DFT results

hexagonal La7Ga3 (P63mc, no. 186)
functional: r2SCAN
EFG tensor eigenvalue Vzz for Ga: -2.47 ×10²¹ V/m²
electric field gradient asymmetry η at the gallium nucleus: 0.59
modulus of the gallium nuclear quadrupole coupling e²Qq/h: 10.2 MHz
highest NQR transition frequency for Ga: 5.39 MHz

orthorhombic Cs2Th2S5 (Cmce, no. 64)
functional: r²SCAN+rVV10
EFG tensor eigenvalue Vzz for Cs: -10.8 ×10²¹ V/m²
electric field gradient asymmetry η at the cesium nucleus: 0.48
modulus of the cesium nuclear quadrupole coupling e²Qq/h: 0.899 MHz
highest NQR transition frequency for Cs: 0.188 MHz
EFG tensor eigenvalue Vzz for Th: -9.29 ×10²¹ V/m²
electric field gradient asymmetry η at the thorium nucleus: 0.26

tetragonal Ba2Pd3CuSn4 (P-4m2, no. 115)
functional: r2SCAN
EFG tensor eigenvalue Vzz for Ba: 2.56 ×10²¹ V/m²
electric field gradient asymmetry η at the barium nucleus: 0.02
modulus of the barium nuclear quadrupole coupling e²Qq/h: 14.6 MHz
highest NQR transition frequency for Ba: 7.32 MHz
EFG tensor eigenvalue Vzz for Cu: 0.83 ×10²¹ V/m²
electric field gradient asymmetry η at the copper nucleus: 0.00

Mn2RuZnN (P4/mmm)
functional: r2SCAN
EFG tensor eigenvalue Vzz for Mn: -8.27 ×10²¹ V/m²
electric field gradient asymmetry η at the manganese nucleus: 0.56
modulus of the manganese nuclear quadrupole coupling e²Qq/h: 66.0 MHz
highest NQR transition frequency for Mn: 18.8 MHz
EFG tensor eigenvalue Vzz for Ru: -3.92 ×10²¹ V/m²
electric field gradient asymmetry η at the ruthenium nucleus: 0.00

cubic Co2PtTe4 (Fd-3m, no. 227)
functional: r2SCAN
EFG tensor eigenvalue Vzz for Co: -1.52 ×10²¹ V/m²
electric field gradient asymmetry η at the cobalt nucleus: 0.00
modulus of the cobalt nuclear quadrupole coupling e²Qq/h: 15.5 MHz
highest NQR transition frequency for Co: 3.31 MHz
EFG tensor eigenvalue Vzz for Pt: 0.00 ×10²¹ V/m²
EFG tensor eigenvalue Vzz for Te: 9.62 ×10²¹ V/m²

monoclinic Ba3Ag2In4 (C2/m, no. 12)
functional: r2SCAN
EFG tensor eigenvalue Vzz for Ag: 8.63 ×10²¹ V/m²
electric field gradient asymmetry η at the silver nucleus: 0.15

tetragonal TmB2C2 (P4/mbm, no. 127)
functional: r2SCAN
EFG tensor eigenvalue Vzz for B: 1.38 ×10²¹ V/m²
electric field gradient asymmetry η at the boron nucleus: 0.24
modulus of the boron nuclear quadrupole coupling e²Qq/h: 1.35 MHz
highest NQR transition frequency for B: 0.683 MHz
EFG tensor eigenvalue Vzz for C: 1.76 ×10²¹ V/m²
electric field gradient asymmetry η at the carbon nucleus: 0.20

tetragonal Hf4SnSi (P4/mcc, no. 124)
functional: r2SCAN
EFG tensor eigenvalue Vzz for Si: 4.77 ×10²¹ V/m²
electric field gradient asymmetry η at the silicon nucleus: 0.00

Ba2TlIn (Amm2)
functional: r2SCAN
EFG tensor eigenvalue Vzz for Tl: 6.84 ×10²¹ V/m²
electric field gradient asymmetry η at the thallium nucleus: 0.64
EFG tensor eigenvalue Vzz for In: 3.79 ×10²¹ V/m²
electric field gradient asymmetry η at the indium nucleus: 0.76
modulus of the indium nuclear quadrupole coupling e²Qq/h: 70.7 MHz
highest NQR transition frequency for In: 11.2 MHz

TlRh(CO3)2 (R-3)
functional: r2SCAN
EFG tensor eigenvalue Vzz for O: 12.4 ×10²¹ V/m²
electric field gradient asymmetry η at the oxygen nucleus: 0.94
modulus of the oxygen nuclear quadrupole coupling e²Qq/h: 7.70 MHz
highest NQR transition frequency for O: 2.06 MHz

NaCeIn2I6 (R3)
functional: r²SCAN+U
EFG tensor eigenvalue Vzz for Na: 0.106 ×10²¹ V/m²
electric field gradient asymmetry η at the sodium nucleus: 0.00
modulus of the sodium nuclear quadrupole coupling e²Qq/h: 0.267 MHz
highest NQR transition frequency for Na: 0.134 MHz

BaIn3Sn2 (C2/m)
functional: r2SCAN
EFG tensor eigenvalue Vzz for Ba: -1.87 ×10²¹ V/m²
electric field gradient asymmetry η at the barium nucleus: 0.58
modulus of the barium nuclear quadrupole coupling e²Qq/h: 10.7 MHz
highest NQR transition frequency for Ba: 5.63 MHz

orthorhombic DyCoC2 (Amm2, no. 38)
functional: r2SCAN
EFG tensor eigenvalue Vzz for Co: 8.60 ×10²¹ V/m²
electric field gradient asymmetry η at the cobalt nucleus: 0.24
modulus of the cobalt nuclear quadrupole coupling e²Qq/h: 87.4 MHz
highest NQR transition frequency for Co: 18.6 MHz
EFG tensor eigenvalue Vzz for C: -2.75 ×10²¹ V/m²
electric field gradient asymmetry η at the carbon nucleus: 0.94

monoclinic GdI2Cl (C2/m, no. 12)
functional: r²SCAN+rVV10
EFG tensor eigenvalue Vzz for Gd: -3.79 ×10²¹ V/m²
electric field gradient asymmetry η at the gadolinium nucleus: 0.67
modulus of the gadolinium nuclear quadrupole coupling e²Qq/h: 116 MHz
highest NQR transition frequency for Gd: 62.4 MHz
EFG tensor eigenvalue Vzz for I: -14.3 ×10²¹ V/m²
electric field gradient asymmetry η at the iodine nucleus: 0.09

monoclinic NaNpGeO5 (C2/c, no. 15)
functional: r²SCAN+U
EFG tensor eigenvalue Vzz for Na: 1.35 ×10²¹ V/m²
electric field gradient asymmetry η at the sodium nucleus: 0.24
modulus of the sodium nuclear quadrupole coupling e²Qq/h: 3.41 MHz
highest NQR transition frequency for Na: 1.72 MHz
EFG tensor eigenvalue Vzz for Ge: 3.20 ×10²¹ V/m²
electric field gradient asymmetry η at the germanium nucleus: 0.23

monoclinic CuSnGeTe3 (P21/m, no. 11)
functional: r²SCAN+rVV10
EFG tensor eigenvalue Vzz for Ge: -2.86 ×10²¹ V/m²
electric field gradient asymmetry η at the germanium nucleus: 0.14
modulus of the germanium nuclear quadrupole coupling e²Qq/h: 13.5 MHz
highest NQR transition frequency for Ge: 2.25 MHz

YMoN3 (C2/c)
functional: r2SCAN
EFG tensor eigenvalue Vzz for Mo: 6.87 ×10²¹ V/m²
electric field gradient asymmetry η at the molybdenum nucleus: 0.63
modulus of the molybdenum nuclear quadrupole coupling e²Qq/h: 3.65 MHz
highest NQR transition frequency for Mo: 1.03 MHz

rhombohedral La7BBr12 (R-3, no. 148)
functional: r²SCAN+rVV10
EFG tensor eigenvalue Vzz for B: 0.009 ×10²¹ V/m²
electric field gradient asymmetry η at the boron nucleus: 0.00
modulus of the boron nuclear quadrupole coupling e²Qq/h: 0.0087 MHz
highest NQR transition frequency for B: 0.0044 MHz

tetragonal Ga4SnSb2Se (I-42m, no. 121)
functional: r²SCAN+rVV10
EFG tensor eigenvalue Vzz for Sb: 2.27 ×10²¹ V/m²
electric field gradient asymmetry η at the antimony nucleus: 0.00
modulus of the antimony nuclear quadrupole coupling e²Qq/h: 29.7 MHz
highest NQR transition frequency for Sb: 8.92 MHz
EFG tensor eigenvalue Vzz for Se: 0.83 ×10²¹ V/m²
electric field gradient asymmetry η at the selenium nucleus: 0.00

tetragonal SrPd4Ga2 (P42/mnm, no. 136)
functional: r2SCAN
EFG tensor eigenvalue Vzz for Sr: -1.51 ×10²¹ V/m²
electric field gradient asymmetry η at the strontium nucleus: 0.96
modulus of the strontium nuclear quadrupole coupling e²Qq/h: 11.2 MHz
highest NQR transition frequency for Sr: 1.71 MHz
EFG tensor eigenvalue Vzz for Pd: -4.92 ×10²¹ V/m²
electric field gradient asymmetry η at the palladium nucleus: 0.39

monoclinic Ga2SeS2 (Cc, no. 9)
functional: r2SCAN
EFG tensor eigenvalue Vzz for Se: -34.5 ×10²¹ V/m²
electric field gradient asymmetry η at the selenium nucleus: 0.41

orthorhombic Y3SbS (Cmcm, no. 63)
functional: r²SCAN+rVV10
EFG tensor eigenvalue Vzz for Sb: -10.3 ×10²¹ V/m²
modulus of the antimony nuclear quadrupole coupling e²Qq/h: 135 MHz
highest NQR transition frequency for Sb: 39.7 MHz

monoclinic Sr3Pd7Sb2 (P2/m, no. 10)
functional: r2SCAN
EFG tensor eigenvalue Vzz for Sb: -11.5 ×10²¹ V/m²
electric field gradient asymmetry η at the antimony nucleus: 0.90
modulus of the antimony nuclear quadrupole coupling e²Qq/h: 151 MHz
highest NQR transition frequency for Sb: 40.7 MHz

tetragonal BaMg2Si (P4/nmm, no. 129)
functional: r2SCAN
EFG tensor eigenvalue Vzz for Ba: 9.68 ×10²¹ V/m²
electric field gradient asymmetry η at the barium nucleus: 0.00
modulus of the barium nuclear quadrupole coupling e²Qq/h: 55.2 MHz
highest NQR transition frequency for Ba: 27.6 MHz
EFG tensor eigenvalue Vzz for Si: 2.61 ×10²¹ V/m²
electric field gradient asymmetry η at the silicon nucleus: 0.00

TiPtGa (P63/mmc)
functional: r2SCAN
EFG tensor eigenvalue Vzz for Ti: -3.83 ×10²¹ V/m²
electric field gradient asymmetry η at the titanium nucleus: 0.00
modulus of the titanium nuclear quadrupole coupling e²Qq/h: 22.9 MHz
highest NQR transition frequency for Ti: 4.90 MHz
EFG tensor eigenvalue Vzz for Ga: 10.1 ×10²¹ V/m²
electric field gradient asymmetry η at the gallium nucleus: 0.00

Zr7PS12 (R-3)
functional: r2SCAN
EFG tensor eigenvalue Vzz for P: -1.14 ×10²¹ V/m²
electric field gradient asymmetry η at the phosphorus nucleus: 0.00

Pb2Bi2Te4S (P-3m1)
functional: r²SCAN+rVV10
EFG tensor eigenvalue Vzz for S: -2.05 ×10²¹ V/m²
electric field gradient asymmetry η at the sulfur nucleus: 0.00
modulus of the sulfur nuclear quadrupole coupling e²Qq/h: 3.44 MHz
highest NQR transition frequency for S: 1.72 MHz

monoclinic KMgCl3·6H2O (C2/c, no. 15)
functional: r2SCAN
EFG tensor eigenvalue Vzz for K: 0.23 ×10²¹ V/m²
electric field gradient asymmetry η at the potassium nucleus: 0.54
modulus of the potassium nuclear quadrupole coupling e²Qq/h: 0.338 MHz
highest NQR transition frequency for K: 0.177 MHz
EFG tensor eigenvalue Vzz for Mg: 0.21 ×10²¹ V/m²
electric field gradient asymmetry η at the magnesium nucleus: 0.43

Ni2Zn2Ga (C2/m)
functional: r2SCAN
EFG tensor eigenvalue Vzz for Ni: -2.21 ×10²¹ V/m²
electric field gradient asymmetry η at the nickel nucleus: 0.31
modulus of the nickel nuclear quadrupole coupling e²Qq/h: 8.64 MHz
highest NQR transition frequency for Ni: 4.39 MHz
EFG tensor eigenvalue Vzz for Zn: 1.49 ×10²¹ V/m²
electric field gradient asymmetry η at the zinc nucleus: 0.56

monoclinic TiTa5Nb4 (C2/m, no. 12)
functional: r2SCAN
EFG tensor eigenvalue Vzz for Ti: -0.76 ×10²¹ V/m²
electric field gradient asymmetry η at the titanium nucleus: 0.87
modulus of the titanium nuclear quadrupole coupling e²Qq/h: 4.54 MHz
highest NQR transition frequency for Ti: 0.895 MHz

orthorhombic V6MnRu5 (Immm, no. 71)
functional: r2SCAN
EFG tensor eigenvalue Vzz for Mn: -1.22 ×10²¹ V/m²
electric field gradient asymmetry η at the manganese nucleus: 0.24
modulus of the manganese nuclear quadrupole coupling e²Qq/h: 9.76 MHz
highest NQR transition frequency for Mn: 2.90 MHz

orthorhombic Ti3VN4 (Cmmm, no. 65)
functional: r2SCAN
EFG tensor eigenvalue Vzz for V: 0.23 ×10²¹ V/m²
electric field gradient asymmetry η at the vanadium nucleus: 0.79
modulus of the vanadium nuclear quadrupole coupling e²Qq/h: 0.291 MHz
highest NQR transition frequency for V: 0.058 MHz